DFT results

orthorhombic Au1 Ge3 La3 (space group No. 44) was studied in r2SCAN, where its elastic constant (C11) equals 117 GPa, its elastic constant (C12) equals 50.6 GPa, its elastic constant (C13) equals 50.2 GPa, its elastic constant (C22) equals 113 GPa, its elastic constant (C23) equals 39.0 GPa and its elastic constant (C33) equals 140 GPa.
monoclinic Mg2 Ru1 Si2 (space group No. 12) was studied in r2SCAN, where its elastic constant (C11) equals 157 GPa, its elastic constant (C12) equals 66.9 GPa, its elastic constant (C13) equals 67.7 GPa, its elastic constant (C22) equals 176 GPa, its elastic constant (C23) equals 59.2 GPa and its elastic constant (C33) equals 187 GPa.
Within r2SCAN+rVV10, orthorhombic Bi2 O1 Sr3 (space group No. 63) is found to have an elastic constant (C44) of 20.7 GPa, an elastic constant (C55) of 15.5 GPa and an elastic constant (C66) of 27.7 GPa.
SrZrP2 (space group R-3m) was studied in r2SCAN, where its elastic constant (C11) equals 149 GPa, its elastic constant (C12) equals 39.1 GPa, its elastic constant (C13) equals 51.3 GPa, its elastic constant (C33) equals 150 GPa, its elastic constant (C44) equals 67.3 GPa and its elastic constant (C14) equals 21.7 GPa.
monoclinic Nb2 Ti3 Zr2 (space group No. 12) was studied in r2SCAN, where its elastic constant (C46) equals 10.1 GPa.
triclinic Cr1 P1 Se4 (space group No. 2) was studied in r2SCAN+rVV10, where its elastic constant (C11) equals 111 GPa, its elastic constant (C12) equals 11.3 GPa, its elastic constant (C13) equals 7.4 GPa, its elastic constant (C22) equals 25.4 GPa, its elastic constant (C23) equals 8.5 GPa and its elastic constant (C33) equals 25.6 GPa.
Within r2SCAN, tetragonal Al2 S1 Si1 (space group No. 122) is found to have an elastic constant (C11) of 103 GPa, an elastic constant (C12) of 58.5 GPa, an elastic constant (C13) of 52.2 GPa, an elastic constant (C33) of 111 GPa, an elastic constant (C44) of 48.9 GPa and an elastic constant (C66) of 53.9 GPa.
La4Sn2Sb (space group I-42d) was studied in r2SCAN, where its elastic constant (C11) equals 98.5 GPa, its elastic constant (C12) equals 29.4 GPa, its elastic constant (C13) equals 27.7 GPa, its elastic constant (C33) equals 96.1 GPa, its elastic constant (C44) equals 22.8 GPa and its elastic constant (C66) equals 23.6 GPa.
La8Ir3Pt2 (space group P-1) was studied in r2SCAN, where its elastic constant (C11) equals 82.0 GPa, its elastic constant (C12) equals 29.2 GPa, its elastic constant (C13) equals 45.2 GPa, its elastic constant (C22) equals 55.2 GPa, its elastic constant (C23) equals 33.6 GPa and its elastic constant (C33) equals 87.0 GPa.
Within r2SCAN, TiCoNiIr (space group Pmmm) is found to have an elastic constant (C44) of 148 GPa, an elastic constant (C55) of 173 GPa and an elastic constant (C66) of 147 GPa.
monoclinic Au6 In1 Zr2 (space group No. 12) was studied in r2SCAN, where its elastic constant (C11) equals 238 GPa, its elastic constant (C12) equals 95.2 GPa, its elastic constant (C13) equals 119 GPa, its elastic constant (C22) equals 209 GPa, its elastic constant (C23) equals 92.4 GPa and its elastic constant (C33) equals 242 GPa.
Within r2SCAN, orthorhombic Fe1 Ru6 Ta5 (space group No. 71) is found to have an elastic constant (C44) of 102 GPa, an elastic constant (C55) of 135 GPa and an elastic constant (C66) of 88.8 GPa.
Within r2SCAN+rVV10, TaSiSe (space group P4/nmm) is found to have an elastic constant (C11) of 242 GPa, an elastic constant (C12) of 63.6 GPa, an elastic constant (C13) of 25.6 GPa, an elastic constant (C33) of 56.2 GPa, an elastic constant (C44) of 13.5 GPa and an elastic constant (C66) of 116 GPa.
Within r2SCAN, La2Rh4Ga3Al (space group P-4m2) is found to have an elastic constant (C11) of 175 GPa, an elastic constant (C12) of 92.0 GPa, an elastic constant (C13) of 103 GPa, an elastic constant (C33) of 174 GPa, an elastic constant (C44) of 31.3 GPa and an elastic constant (C66) of 33.9 GPa.
monoclinic Al1 Ga1 Ti4 (space group No. 12) was studied in r2SCAN, where its elastic constant (C44) equals 109 GPa, its elastic constant (C55) equals 60.3 GPa, its elastic constant (C66) equals 115 GPa, its elastic constant (C15) equals 2.0 GPa, its elastic constant (C25) equals 4.4 GPa and its elastic constant (C35) equals -14.1 GPa.
tetragonal Hf4 In5 Sc1 (space group No. 123) was studied in r2SCAN, where its elastic constant (C11) equals 177 GPa, its elastic constant (C12) equals 53.4 GPa, its elastic constant (C13) equals 70.1 GPa, its elastic constant (C33) equals 150 GPa, its elastic constant (C44) equals 78.1 GPa and its elastic constant (C66) equals 39.2 GPa.
orthorhombic Al1 Cu1 Ru1 Zn1 (space group No. 47) was studied in r2SCAN, where its elastic constant (C11) equals 253 GPa, its elastic constant (C12) equals 147 GPa, its elastic constant (C13) equals 146 GPa, its elastic constant (C22) equals 313 GPa, its elastic constant (C23) equals 69.4 GPa and its elastic constant (C33) equals 301 GPa.
Within r2SCAN+U, monoclinic Li1 Ni2 O10 P3 (space group No. 11) is found to have an elastic constant (C44) of 42.6 GPa, an elastic constant (C55) of 67.8 GPa, an elastic constant (C66) of 74.4 GPa, an elastic constant (C15) of 1.4 GPa, an elastic constant (C25) of 18.5 GPa and an elastic constant (C35) of -4.4 GPa.
monoclinic As1 Co2 P1 Zr4 (space group No. 6) was studied in r2SCAN, where its elastic constant (C44) equals 102 GPa, its elastic constant (C55) equals 79.9 GPa, its elastic constant (C66) equals 98.9 GPa, its elastic constant (C15) equals -8.6 GPa, its elastic constant (C25) equals 3.8 GPa and its elastic constant (C35) equals -13.2 GPa.
Within r2SCAN, cubic Be13 Lu1 (space group No. 226) is found to have an elastic constant (C11) of 318 GPa, an elastic constant (C12) of 13.7 GPa and an elastic constant (C44) of 121 GPa.
monoclinic Ba7 Pd3 Sr1 (space group No. 8) was studied in r2SCAN+rVV10, where its elastic constant (C46) equals -2.6 GPa.
cubic Fe4 Ga1 Ta1 (space group No. 216) was studied in r2SCAN, where its elastic constant (C11) equals 257 GPa, its elastic constant (C12) equals 110 GPa and its elastic constant (C44) equals 108 GPa.
Within r2SCAN, monoclinic Cu3 O4 Sn1 (space group No. 8) is found to have an elastic constant (C44) of 33.9 GPa, an elastic constant (C55) of 38.4 GPa, an elastic constant (C66) of 16.7 GPa, an elastic constant (C15) of -22.3 GPa, an elastic constant (C25) of -23.7 GPa and an elastic constant (C35) of -38.8 GPa.
Within r2SCAN, monoclinic Ba2 In1 Sn3 (space group No. 8) is found to have an elastic constant (C44) of 15.7 GPa, an elastic constant (C55) of 17.5 GPa, an elastic constant (C66) of 39.7 GPa, an elastic constant (C15) of -2.2 GPa, an elastic constant (C25) of -2.8 GPa and an elastic constant (C35) of -10.1 GPa.